First-principles data

compound, symmetry, method, remark, formation enthalpy [eV atom⁻¹], experiment
TiGe, Cmcm, r2SCAN, -, -0.6, -
Cu3WO5, Aem2, r²SCAN+U, -, -1.3, -
CoInSn2Te, P4/mmm, r²SCAN+rVV10, -, -0.1, -
IrPt2PdSi4, Pm, WC, doubtful: it includes the strain energy of another functional's geometry, -0.7, -
Sr2MgLi, P4mm, rVV10, -, 0.0, -
Ti4C2GeSn, P-6m2, BEEF-vdW, -, -0.8, -
TaRuRhNi, Pmmm, PBEsol, -, -0.4, -
NiCu, I41/amd, MS1, doubtful: it includes the strain energy of another functional's geometry, 0.1, -
PuIr3B2, P6/mmm, r2SCAN, -, -0.7, -
Cs2AgTlCl6, Fm-3m, r2SCAN, -, -1.5, -
Rb2Au2SeS5, C2, LDA, doubtful: it includes the strain energy of another functional's geometry, -0.5, -
SiP2O7, P-1, r2SCAN, -, -2.5, -
W3Co2Al3, P-62m, PBEsol, -, 0.0, -
NiPt2, R-3m, r2SCAN, -, -0.1, -
CaGeVO5, C2/c, r²SCAN+U, -, -2.6, -
TaWAl, Fmm2, HSE06, -, -0.1, -
Y2MgSb4, P-4m2, r²SCAN+rVV10, -, -0.9, -
MgCa2Pt2, Immm, revTPSS, -, -0.8, -
tetragonal ZrO2, -, r²SCAN0, -, -3.8, "ZrO2 (monoclinic, P21/c): formation enthalpy -263.1 kcal/mol (298 K)"
BSi2Sb, I-42d, PBEsol, -, 0.1, -
MnNbGaC, P-6m2, PBEsol, -, -0.4, -
Sm2O3, C2/m, PBE, -, -3.4, "formation enthalpy -1822.6 kJ/mol (monoclinic, 298 K)"
LaYSb, I4/mmm, r²SCAN+rVV10, -, -1.0, -
Cu2Sb, C2/m, r²SCAN+rVV10, -, 0.1, Cu2Sb (P4/nmm): formation enthalpy -12.6 kJ/mol (298 K)